## Nb4AuC2O (P-6m2)
r²SCAN results
mean Bader basin volume (Nb): 12.3 Å³
mean Bader basin volume (Au): 22.9 Å³
mean Bader basin volume (C): 11.0 Å³
mean Bader basin volume (O): 11.8 Å³

## VBiO5 (C2/c)
r²SCAN results
remark: without LO-TO splitting
highest zone-center phonon: 901 cm-1

## Ca6HfO8 (Fm-3m), Co atom occupying a Hf lattice site
HSE results
remark: further charges may be stable
transition level above valence band (+1/0): 0.78 eV
transition level below conduction band (+1/0): 5.07 eV
transition level above valence band (0/-1): 2.24 eV
transition level below conduction band (0/-1): 3.61 eV
transition level above valence band (-1/-2): 3.15 eV
transition level below conduction band (-1/-2): 2.70 eV

## Rh7Pd (Fm-3m)
r²SCAN results
interband ε2 (3 eV): 15
interband ε2 (5 eV): 3.7

## MgZr2Ti (P4/mmm)
EAM (force field) results
elastic constant C44: 51.53 GPa
Poisson's ratio (Hill average): 0.354
longitudinal speed of sound in a polycrystal: 5.398 km/s
transverse speed of sound in a polycrystal: 2.563 km/s
elastic Debye temperature: 310.4 K

## Mg2TiSnO6 (R3)
r²SCAN results
volume: 10.8 Å³/atom

## Ir (111) (Fm-3m)/LaSb (100) (Fm-3m) stack
r²SCAN+rVV10 results
work of separation: 2.71 J/m²
shortest distance across: 2.66 Å
contact potential: 1.72 eV

## NbW3Se7Te (P3m1), neutral Se vacancy (site 4 of 7), 48-atom simulation cell, with respect to the elemental phases
mBEEF results
remark: doubtful: it includes the strain energy of another functional's geometry
formation energy: 1.79 eV

## Ba2InTiS5 (Cmc21)
r²SCAN+rVV10 results
mean on site force constant (Ba): 80 N/m
mean on site force constant (In): 173 N/m
mean on site force constant (Ti): 127 N/m
mean on site force constant (S): 105 N/m

## GaN (11-20) (P63mc)/Ba2MgWO6 (111) (Fm-3m) stack
r²SCAN+rVV10 results
work of separation: 1.19 J/m²
shortest distance across: 1.93 Å
interface dipole: 2.76 eV

## LiSrPO4 (P61)
r²SCAN results
mean Bader basin volume (Li): 3.0 Å³
mean Bader basin volume (Sr): 17.2 Å³
mean Bader basin volume (P): 2.8 Å³
mean Bader basin volume (O): 16.4 Å³

## double perovskite NaCa2IO6, Ca vacancy
r²SCAN with HSE06 band edges results
unpaired electrons (charge +3): 1
unpaired electrons (charge +2): 0.00
unpaired electrons (charge +1): 1
unpaired electrons (charge 0): 0.00
unpaired electrons (charge -1): 1
unpaired electrons (charge -2): 0.00

## MnSnF6 (P312)
HSE results
calculated least direct gap: 4.27 eV
calculated band gap with spin-orbit coupling: 4.21 eV

## Cu2BeGeS4 (I-4), neutral S vacancy, S-rich
r²SCAN results
formation energy: 2.43 eV

## Li8PtO6 (R-3)
r²SCAN results
field gradient Vzz (O): 12.1 ×10²¹ V/m²
field gradient's asymmetry (O): 0.09
quadrupole coupling size (O): 7.47 MHz
highest NQR line (O): 2.24 MHz

## La3YSb4 (Cmmm)
optB88-vdW results
density of states within about 0.2 eV of the Fermi level: 0.120 states/eV per atom